{"compound": "tetragonal LaNiRhAsP", "space_group": "P4/nmm, tetragonal", "method": "DFT-r2SCAN", "Bader volume averaged over La sites [Å3]": 19.6, "Bader volume averaged over Ni sites [Å3]": 12.7, "Bader volume averaged over Rh sites [Å3]": 16.9, "Bader volume averaged over As sites [Å3]": 17.9, "Bader volume averaged over P sites [Å3]": 16.9}